DFT results

r²SCAN gives BiTeO [I4/mmm] a cell volume V (Z = 4) of 285.5 Å³ and a volume per atom of 23.79 Å³.
r²SCAN predicts that Ag₂Ba₃Si₂ [C2/m] has a cell volume V of 440.6 Å³ and a number of atoms in the cell of 14.
r²SCAN gives TcNaO₃ [Pn3̄] a unit-cell volume (Z = 12) of 749.4 Å³.
PET-OMat-S (machine-learned potential) gives NbWC₂ [R3̄m] a unit cell volume (hexagonal axes, 24 atoms) of 263.8 Å³.
WC predicts that MgZn2O3 [I4/mmm] has a unit cell volume (Z = 2) of 116.0 Å³.
PBE gives HgCdSSe [P3m1] a cell volume of 227.4 Å³ and a number of formula units Z of 2.
WC predicts that AgPtZn₂ [P4/mmm] has a unit cell volume (4 atoms) of 58.18 Å³.
r2SCAN+rVV10 gives CaLa₂CBi [P4/mmm] a unit cell volume of 136.2 Å³ and a number of formula units Z of 1.
PW91 gives GaInP₂ [P3m1] a volume of the conventional unit cell of 189.8 Å³, a number of atoms in the cell of 8 and a volume per atom of 23.73 Å³.
r²SCAN predicts that Co4ZnGa3 [P4/mmm] has a unit-cell volume of 91.70 Å³ and a number of atoms in the cell of 8.
vdW-DF2 gives Hg₅Se₄Te [Immm] a cell volume V of 551.2 Å³ and a number of formula units Z of 2.
MACE-MPA-0 (machine-learned potential) gives WHfS₈ [P422] a cell volume (Z = 1) of 195.7 Å³ and a volume per atom of 19.57 Å³.
r²SCAN predicts that ZrLu₂O₅ [I4̄m2] has a unit-cell volume of 210.1 Å³ and a number of atoms in the cell of 16.
PBEsol gives Al3PAsSb [Imm2] a conventional cell volume of 288.1 Å³ and a number of formula units Z of 2.
TPSS predicts that fluorite-type LaH2 [Fm-3m] has a cell volume of 178.5 Å³ and a number of atoms in the cell of 12.
HSE06 gives ScAl2CON [R-3m] a volume of the conventional unit cell (hexagonal axes) of 398.5 Å³, a number of formula units Z of 6 and a volume per atom of 11.07 Å³.